{"formula": "Zr2TiS3H3Cl3", "sg": "Cm, No. 8", "xc": "optPBE-vdW", "cell volume V [Å³]": 404.1, "number of atoms in the cell": 24}
{"formula": "SbBr3", "sg": "P31c", "xc": "r2SCAN+D3", "cell volume V (Z = 4) [Å³]": 576.6}
{"formula": "Tl2Ga2SeTeS2", "sg": "Pma2, No. 28", "xc": "DFT (PBEsol)", "cell volume V [Å³]": 405.3, "number of formula units Z": 2}
{"formula": "stannite Ag2ZnGeSe4", "xc": "r2SCAN meta-GGA", "cell volume V (Z = 2) [Å³]": 397.4, "volume per atom [Å³]": 24.84}
{"formula": "Cs2RhClBr5", "sg": "I4mm, No. 107", "xc": "OFR2", "cell volume V (18 atoms) [Å³]": 565.5, "volume per atom [Å³]": 31.42}
{"formula": "KCrN2H2", "sg": "R-3m, No. 166", "xc": "r2SCAN meta-GGA", "cell volume V (hexagonal axes, Z = 3) [Å³]": 178.7}
{"formula": "PaIBr6", "sg": "C2/m, No. 12", "xc": "r2SCAN+rVV10", "cell volume V [Å³]": 634.2, "number of formula units Z": 2, "volume per atom [Å³]": 39.64}
{"formula": "chalcopyrite CdSnAs2", "xc": "DFT-LDA", "cell volume V [Å³]": 440.7, "number of formula units Z": 4}
{"formula": "Mg3SeS2", "sg": "P-3m1, No. 164", "xc": "r2SCAN+rVV10", "cell volume V (Z = 1) [Å³]": 110.3}
{"formula": "CeTaO4", "sg": "Cmc2_1, No. 36", "xc": "DFT (PBE)", "cell volume V (24 atoms) [Å³]": 333.6}
{"formula": "Pt3S2Se4", "sg": "C2/m, No. 12", "xc": "r2SCAN+D3(BJ)-ATM", "remark": "doubtful: it relaxed to a cell whose proportions differ from the given one's by over 8%", "cell volume V (18 atoms) [Å³]": 376.6, "volume per atom [Å³]": 20.92}
{"formula": "Ti2PdFeZn2In2", "sg": "P-4m2, No. 115", "xc": "DFT (PBEsol)", "cell volume V (Z = 1) [Å³]": 123.2, "volume per atom [Å³]": 15.40}
{"formula": "ordered MgSe0.125S0.125Te0.75", "sg": "Pm, No. 6", "xc": "DFT (PBEsol)", "cell volume V [Å³]": 493.3, "number of atoms in the cell": 16}
{"formula": "SrCo2V2O8", "sg": "I4_1cd, No. 110", "xc": "r2SCAN+U", "cell volume V (Z = 8) [Å³]": 1270, "volume per atom [Å³]": 12.21}
{"formula": "GaAl2BAs4", "sg": "Amm2", "xc": "DFT-LDA", "cell volume V [Å³]": 318.6, "number of formula units Z": 2, "volume per atom [Å³]": 19.91}
{"formula": "TiPdAl", "sg": "P6_3/mmc, No. 194", "xc": "r2SCAN meta-GGA", "cell volume V (6 atoms) [Å³]": 92.04}
{"formula": "wurtzite ZnS", "xc": "PBEsol+D3(BJ)", "cell volume V [Å³]": 74.73, "number of atoms in the cell": 4, "volume per atom [Å³]": 18.68}
{"formula": "Hf2IrPtCu2Al2", "sg": "Fmm2", "xc": "r2SCAN meta-GGA", "cell volume V (Z = 8) [Å³]": 994.0}
{"formula": "Sr2Pb", "sg": "Pnma, No. 62", "xc": "HSE06 hybrid DFT", "cell volume V [Å³]": 472.3, "number of atoms in the cell": 12, "volume per atom [Å³]": 39.36}
{"formula": "KTlPb2Br6", "sg": "R3, No. 146", "xc": "SOGGA", "cell volume V (hexagonal axes) [Å³]": 1110, "number of formula units Z": 3}
{"formula": "AlGaTeSe4", "sg": "I-4", "xc": "r2SCAN meta-GGA", "cell volume V (14 atoms) [Å³]": 375.8, "volume per atom [Å³]": 26.84}
{"formula": "Fe2RhCo", "sg": "Cmcm, No. 63", "xc": "DFT (PBE)", "cell volume V [Å³]": 201.0, "number of formula units Z": 4, "volume per atom [Å³]": 12.56}
{"formula": "SrCoGaO6", "sg": "P-31c", "xc": "DFT (PBEsol)", "cell volume V (Z = 2) [Å³]": 230.5}
{"formula": "LaInO", "sg": "P4/nmm, No. 129", "xc": "r2SCAN meta-GGA", "cell volume V [Å³]": 143.4, "number of formula units Z": 2}
{"formula": "K3Ti2NH3OF15", "sg": "P1, No. 1", "xc": "r2SCAN meta-GGA", "cell volume V [Å³]": 351.0, "number of formula units Z": 1}
{"formula": "Ti6AuAs2", "sg": "P-62m, No. 189", "xc": "r2SCAN meta-GGA", "cell volume V (9 atoms) [Å³]": 149.0}
{"formula": "Ga2AlBN4", "sg": "P-6m2, No. 187", "xc": "SevenNet-0 (machine-learned potential)", "remark": "doubtful: it relaxed to a cell whose proportions differ from the given one's by over 8%", "cell volume V [Å³]": 78.25, "number of formula units Z": 1, "volume per atom [Å³]": 9.781}
{"formula": "CrCoB3", "sg": "Cmcm", "xc": "r2SCAN meta-GGA", "cell volume V [Å³]": 153.4, "number of atoms in the cell": 20}
{"formula": "wurtzite InP", "sg": "P6_3mc, No. 186", "xc": "DFT (PBEsol)", "cell volume V [Å³]": 101.5, "number of atoms in the cell": 4}
{"formula": "TlNbF8", "sg": "Amm2, No. 38", "xc": "WC", "cell volume V [Å³]": 280.1, "number of atoms in the cell": 20, "volume per atom [Å³]": 14.01}
{"formula": "Mg2HfTiIr2Zn2", "sg": "P-4m2", "xc": "rev-vdW-DF2", "cell volume V [Å³]": 126.9, "number of formula units Z": 1}
{"formula": "K3LiPu2O9", "sg": "P-3m1, No. 164", "xc": "r2SCAN meta-GGA", "cell volume V (15 atoms) [Å³]": 217.1}